FeCo4Mn (P3m1); PBEsol; unit cell volume (6 atoms) 61.38 Å³
Cu$_6$Zn$_6$Zr (Immm, no. 71); r2SCAN; unit cell volume (26 atoms) 348.9 Å³
In2AlP3 (I-4m2); PBEsol; unit cell volume 283.3 Å³; number of atoms in the cell 12
BBaO$_4$Y (C2/m, no. 12); r2SCAN; unit cell volume 390.0 Å³; number of formula units Z 4; volume per atom 13.93 Å³
Bi$_3$Pd$_2$Sr$_2$ (Cmcm, no. 63); r2SCAN+rVV10; unit cell volume (Z = 4) 769.2 Å³; volume per atom 27.47 Å³
Rh (Fm-3m); MEAM (force field); unit cell volume 54.87 Å³; number of atoms in the cell 4
Ir$_2$MnSn (Fm$\bar{3}$m, no. 225); r2SCAN; unit cell volume 249.4 Å³; number of formula units Z 4
LaAuSTe (R-3m); rVV10; unit cell volume (hexagonal axes, 24 atoms) 706.5 Å³
As$_2$Ge$_2$TaTi (P4mm, no. 99); LDA; unit cell volume 96.97 Å³; number of atoms in the cell 6
C$_2$SiV (P3m1, no. 156); PBEsol; unit cell volume (8 atoms) 86.45 Å³
F$_8$InTa (Fmm2, no. 42); r2SCAN+rVV10; unit cell volume (40 atoms) 488.8 Å³
AsBa$_2$Cd$_4$P$_2$Sb (I4mm, no. 107); LDA; unit cell volume 583.7 Å³; number of formula units Z 2
GeMg$_2$O$_6$Si (R3, no. 146); MACE-MPA-0 (machine-learned potential); unit cell volume (hexagonal axes, 30 atoms) 286.5 Å³
AlGaP$_2$ (P3m1, no. 156); PBE; unit cell volume 83.62 Å³; number of formula units Z 1
Ca$_3$N$_4$SeSr$_5$ (Cm, no. 8); r2SCAN; unit cell volume 666.3 Å³; number of atoms in the cell 26
Au$_3$Bi$_2$Sn (Fmmm, no. 69); LDA; unit cell volume (24 atoms) 570.6 Å³
FLa$_8$O$_{31}$SiTa$_7$ (P1, no. 1); r2SCANh; unit cell volume (Z = 1) 643.2 Å³
Sc2Ti3Si4 (Pnma); LDA; unit cell volume 563.0 Å³; number of formula units Z 4; volume per atom 15.64 Å³
HfZrTiPtS8 (P2/m); MACE-MPA-0+D3(BJ) (machine-learned potential); unit cell volume (12 atoms) 243.2 Å³
B$_2$Ni$_2$O$_6$Zn (Pnnm, no. 58); r2SCAN+U; unit cell volume (22 atoms) 203.1 Å³
GaN$_2$Sc (P4/mmm, no. 123); PBEsol; unit cell volume 41.70 Å³; number of formula units Z 1
EuCd2P2 (P-3m1); BEEF-vdW; unit cell volume (5 atoms) 119.9 Å³; volume per atom 23.99 Å³
alpha-germanium; LDA; unit cell volume 174.8 Å³; number of atoms in the cell 8; volume per atom 21.85 Å³
AlCuHg$_2$Se$_4$ (I$\bar{4}$2m, no. 121); PBEsol; unit cell volume 398.6 Å³; number of atoms in the cell 16